Calculated properties

At the hybrid DFT (HSE06) level, K3GeSe3 (C2/m) shows a calculated bandgap of 2.9 eV.

At the hybrid DFT (HSE06) level, GaLiNa2F6 (P21/c) shows a calculated bandgap of 9.0 eV.

According to hybrid DFT (HSE06), Sn2CaF6 (P-1) has a calculated bandgap of 4.3 eV.

At the hybrid DFT (HSE06) level, MgNiFeO(PO4)2 (Pnma) shows a calculated bandgap of 1.2 eV.

According to hybrid DFT (HSE06), CeCmV2O8 (I-4m2) has a calculated bandgap of 1.9 eV.

At the hybrid DFT (HSE06) level, C14H12ClNO3 (P-1) shows a calculated bandgap of 3.7 eV.

According to hybrid DFT (HSE06), AlZn2LiSe4 (I-4) has a calculated bandgap of 3.0 eV.

According to GW (G0W0 from HSE06), HgCdTeS (R3m) has a calculated bandgap of 0.5 eV.

At the hybrid DFT (HSE06) level, BaSr2BN3 (P4/mmm) shows a calculated bandgap of 0.9 eV.

At the PBEsol+D3(BJ) level, Ga5Sb3Se3 (Pmm2) shows a calculated bandgap of 0.2 eV.

According to hybrid DFT (HSE06), SnPt3Sr2 (R-3m) has a calculated bandgap of 0.0 eV.

At the hybrid DFT (HSE06) level, Pa2LiNa3Se6 (C2/m) shows a calculated bandgap of 2.2 eV.

At the r2SCAN+rVV10 level, SrPbGeSe4 (Ama2) (+3.6% shear strain between [100] and [010]) shows a calculated bandgap of 1.8 eV.

According to hybrid DFT (HSE06), VCa6O8 (Fm-3m) has a calculated bandgap of 3.0 eV.

At the hybrid DFT (HSE06) level, Cu2Fe3SnP6O24 (P1) shows a calculated bandgap of 0.2 eV.

According to GW (G0W0 from r2SCAN), H2InCl5 (P1) (on the lattice of H2GaCl5) has a calculated bandgap of 6.5 eV.